Calculated properties

Calculations on La2NiO4 (space group No. 139) (+5.4% [100]/[001] shear strain) with PBEsol+DMFT (remark: not the ground state) yield a maximum dynamically screened moment of a d shell in the paramagnetic state of 1.825 Bohr magnetons and a largest instantaneous d-electron local moment of 1.880 Bohr magnetons.
With PBEsol+DMFT, we obtain for Ti8Fe6IrRh (space group No. 139) a maximum dynamically screened moment of a d shell in the paramagnetic state of 0.387 Bohr magnetons, a largest instantaneous d-electron local moment of 1.726 Bohr magnetons and a mass enhancement factor of 1.428.
Calculations on TiIrP (space group No. 216) with PBEsol+DMFT yield a maximum dynamically screened moment of a d shell in the paramagnetic state of 0.011 Bohr magnetons and a largest instantaneous d-electron local moment of 1.537 Bohr magnetons.
Calculations on FeCo2S4 (space group I41/amd) with PBEsol+DMFT yield a maximum dynamically screened moment of a d shell in the paramagnetic state of 1.052 Bohr magnetons and a largest instantaneous d-electron local moment of 2.075 Bohr magnetons.
With PBEsol+DMFT, we obtain for Sb substituting for Ge (9-fold site) in FeCo2Ge2 (space group No. 51) (25% Sb-doped) a maximum dynamically screened moment of a d shell in the paramagnetic state of 2.003 Bohr magnetons and a largest instantaneous d-electron local moment of 2.398 Bohr magnetons.
Calculations on Ta2Al3Co3 (space group No. 21) with PBEsol+DMFT yield a maximum dynamically screened moment of a d shell in the paramagnetic state of 0.362 Bohr magnetons, a largest instantaneous d-electron local moment of 1.488 Bohr magnetons and a mass enhancement factor of 1.316.
With PBEsol+DMFT, we obtain for KMnF4 (0 1 0) (space group No. 14) (11.5-Å-thick slab) a maximum dynamically screened moment of a d shell in the paramagnetic state of 3.928 Bohr magnetons and a largest instantaneous d-electron local moment of 3.979 Bohr magnetons.
Calculations on Zr2Mo3Ir (space group No. 166) with PBEsol+DMFT yield a maximum dynamically screened moment of a d shell in the paramagnetic state of 0.057 Bohr magnetons, a largest instantaneous d-electron local moment of 1.768 Bohr magnetons and a mass enhancement factor of 1.065.